- Hf5C3P2 (R-3m): r2SCAN meta-GGA unit cell volume (hexagonal axes) 438.1 Å³, number of formula units Z 3
- tetragonal Zn2GeO4 (I-42d, No. 122): rigid-ion Morse (force field) unit cell volume (Z = 4) 337.3 Å³
- monoclinic ordered Ge0.2Si0.8C (Cm, No. 8): PET-OMat-S (machine-learned potential) volume of the conventional unit cell 221.8 Å³, number of atoms in the cell 20
- tetragonal NaCrAs (P4/nmm, No. 129): r2SCAN+rVV10 unit cell volume 115.7 Å³, number of atoms in the cell 6
- LiBaH3 (Pm-3m): DFT (PBE) volume of the conventional unit cell 65.47 Å³, number of formula units Z 1, volume per atom 13.09 Å³
- monoclinic WV2SnS8 (P2/m, No. 10): rVV10 cell volume V (Z = 1) 236.9 Å³, volume per atom 19.74 Å³
- rhombohedral Na3TbCl6 (R-3, No. 148): r2SCAN meta-GGA unit cell volume (hexagonal axes, 30 atoms) 807.6 Å³, volume per atom 26.92 Å³
- tetragonal CaH2 (P42/mnm, No. 136): DFT-LDA cell volume 87.65 Å³, number of atoms in the cell 6
- ZnHfN2 (R-3m): HSE06 hybrid DFT volume of the conventional unit cell (hexagonal axes) 133.9 Å³, number of atoms in the cell 12
- hexagonal Na6WP4 (P63mc, No. 186): r2SCAN meta-GGA unit cell volume 514.1 Å³, number of atoms in the cell 22
- Pb2STe (C2/m): HSE06 hybrid DFT volume of the conventional unit cell 242.5 Å³, number of formula units Z 2, volume per atom 30.31 Å³
- monoclinic Ga4AsPSb2 (Pm, No. 6): PW91 unit-cell volume (8 atoms) 208.0 Å³
- Sn3Ge8C (Pm): PET-OMat-S (machine-learned potential) conventional cell volume 293.5 Å³, number of formula units Z 1, volume per atom 24.46 Å³
- orthorhombic ThCo (Cmcm, No. 63): DFT (PBE) cell volume V 165.7 Å³, number of atoms in the cell 8
- Cd6Se3Te2S (P31m): DFT-LDA volume of the unit cell (12 atoms) 346.2 Å³, volume per atom 28.85 Å³
- triclinic Cu2CdGeSeS3 (P1, No. 1): PET-OMat-S (machine-learned potential) cell volume (8 atoms) 169.6 Å³
- orthorhombic Fe2PtNi (Pmmm, No. 47): DFT (PBEsol) cell volume V 48.60 Å³, number of formula units Z 1, volume per atom 12.15 Å³
- orthorhombic IrPt5 (Cmmm, No. 65): r2SCAN meta-GGA unit cell volume (12 atoms) 181.3 Å³
- cubic Er3Al5O12 (Ia-3d, No. 230): BEEF-vdW cell volume V 1762 Å³, number of formula units Z 8
- infinite-layer GdNiO2: HSE06 hybrid DFT volume of the conventional unit cell (4 atoms) 47.89 Å³
- rhombohedral In3AlSbAs3 (R3m, No. 160): LC-ωPBE+SOC unit cell volume (hexagonal axes) 649.6 Å³, number of formula units Z 3
- orthorhombic La6In2SnGe (F222, No. 22): r2SCAN meta-GGA unit-cell volume 1249 Å³, number of formula units Z 4
- monoclinic CoNiTe4 (P21/c, No. 14): DFT (PBEsol) volume of the unit cell 244.8 Å³, number of formula units Z 2, volume per atom 20.40 Å³
- tetragonal CoNi3Ga4Ge4 (I-42m, No. 121): DFT (PBEsol) cell volume (Z = 2) 341.5 Å³
- LiCuV2O6 (P-1): r2SCAN+U volume of the unit cell (Z = 2) 226.2 Å³, volume per atom 11.31 Å³
- Ba2ZrSnO6 (R-3): DFT-LDA unit-cell volume (hexagonal axes, 30 atoms) 416.0 Å³, volume per atom 13.87 Å³
- rhombohedral Fe5Mo3O12 (R-3, No. 148): r2SCAN+U cell volume (hexagonal axes, Z = 6) 1304 Å³
- trigonal TaWMo (P3m1, No. 156): PW91 unit cell volume (Z = 1) 49.75 Å³, volume per atom 16.58 Å³
- rhombohedral KInS2 (R-3m, No. 166): r2SCAN meta-GGA unit-cell volume (hexagonal axes) 287.8 Å³, number of formula units Z 3
- Ti2ZnN (Cmcm): r2SCAN meta-GGA volume of the unit cell (16 atoms) 201.3 Å³, volume per atom 12.58 Å³
- tetragonal B2AsN (P-4m2, No. 115): DFT (PBEsol) unit cell volume 37.75 Å³, number of atoms in the cell 4
- YScTe4 (C2/c): r2SCAN meta-GGA cell volume (Z = 4) 713.7 Å³